At the GGA-PBE level, Sn₄As₃ (R-3m) shows a crystal density of 6.35 g/cc, a formation energy ΔEcp relative to the most competing phases of -26 meV atom⁻¹, a crystal binding energy relative to isolated atoms of 3.16 eV/atom and a DOS(EF) of 0.31 per eV per atom. According to r2SCAN+rVV10, LiSCN (Cmcm) has an εs of 5.5.